Computed values

Sc2 Se1 (Pnma) by PET-OMat-S (machine-learned potential) → conventional cell volume 247.7 Å³, number of atoms in the cell 12
Cs3 F7 Ni1 (P4/mbm) by r²SCAN+U → unit-cell volume 424.8 Å³, number of atoms in the cell 22, volume per atom 19.31 Å³
Cu2 Ga9 Ir4 (P31m) by DFT-r2SCAN → conventional cell volume (15 atoms) 234.5 Å³
Ba-122 (BaFe2As2) by DFT-PBEsol → cell volume (10 atoms) 188.0 Å³
Cd2 Mg1 S3 (P-3m1) by r²SCAN+rVV10 → unit-cell volume 115.3 Å³, number of formula units Z 1
K2SnCl6 (P21/c) by PET-OMat-S (machine-learned potential) → conventional cell volume 564.3 Å³, number of formula units Z 2
Ge1 In1 Sb1 Te4 (R3m) by r²SCAN+rVV10 → unit cell volume (hexagonal axes, Z = 3) 638.9 Å³, volume per atom 30.42 Å³
Ag2 In1 Pt1 (P4/mmm) by DFT-r2SCAN → cell volume V (4 atoms) 69.72 Å³, volume per atom 17.43 Å³
C1 N3 Zr4 (Amm2) by SevenNet-l3i5 (machine-learned potential) → volume of the conventional unit cell 208.5 Å³, number of atoms in the cell 16, volume per atom 13.03 Å³
PbSiO3 (P2/c) by MS2 → unit cell volume (60 atoms) 888.6 Å³
Bi1 Na2 Rb1 (Fm-3m) by WC → cell volume V 514.3 Å³, number of atoms in the cell 16
Cr1 F6 Hf1 (I4/mmm) by r²SCAN+U → unit-cell volume 276.6 Å³, number of formula units Z 2
B1 Li1 O2 (R-3m) by DFT-r2SCAN → volume of the conventional unit cell (hexagonal axes) 122.6 Å³, number of atoms in the cell 12
Ru3Sn7 (Im-3m) by r²SCANh → cell volume V 819.2 Å³, number of formula units Z 4
CaV3Sb4 (Fmmm) by DFT-r2SCAN → cell volume (Z = 8) 1380 Å³, volume per atom 21.56 Å³
Al1 K1 O6 Zr2 (Pmmm) by SevenNet-l3i5+D3(BJ) (machine-learned potential) → cell volume V (10 atoms) 146.7 Å³, volume per atom 14.67 Å³
Al3 Ga3 N1 Sb5 (P3m1) by DFT (LDA) → cell volume V (Z = 1) 305.1 Å³
Ag4 Ga2 Sr1 (P42/mnm) by DFT-r2SCAN → unit cell volume 281.7 Å³, number of atoms in the cell 14
As2 Ca2 Cd1 (Cmc21) by DFT-r2SCAN → cell volume (Z = 4) 509.7 Å³
CeScCdH7 (P1) by r²SCAN+rVV10 → unit cell volume (40 atoms) 396.4 Å³
zinc-blende MgSe (F-43m) by PBE+D3 → unit cell volume 207.9 Å³, number of formula units Z 4
O6 Pt1 Sr2 Te1 (C2/m) by DFT-r2SCAN → unit cell volume 322.1 Å³, number of atoms in the cell 20, volume per atom 16.11 Å³
B2 Ba3 Sb2 Se8 (C2/m) by r²SCAN+rVV10 → cell volume V 906.3 Å³, number of formula units Z 2
Ge2 N4 Si1 (P21/m) by DFT-r2SCAN → cell volume 163.2 Å³, number of formula units Z 2
Fe1 Pd1 (Pm-3m) by DFT-PBE (remark: not the ground state) → volume of the unit cell (Z = 1) 28.41 Å³
C4 Cu1 Y3 (Immm) by DFT-PBE → volume of the conventional unit cell 229.3 Å³, number of atoms in the cell 16, volume per atom 14.33 Å³
1T-TaSe2 (P-3m1) by r²SCAN+rVV10 → cell volume (3 atoms) 66.33 Å³
Cu2 Pd1 Sc2 (I4/mmm) by DFT-r2SCAN → volume of the unit cell 160.8 Å³, number of atoms in the cell 10
O3 Sr1 Ti1 (R3m) by MACE-MPA-0 (machine-learned potential) → cell volume V (hexagonal axes) 185.6 Å³, number of atoms in the cell 15, volume per atom 12.38 Å³
P15 Rb1 (P-1) by r²SCAN+rVV10 → cell volume (32 atoms) 759.4 Å³, volume per atom 23.73 Å³
C1 Si7 (P-4m2) by GFN1-xTB (tight binding) → unit cell volume (8 atoms) 150.6 Å³
TaNbC2 (C2/m) by DFT-r2SCAN → volume of the unit cell 179.2 Å³, number of formula units Z 4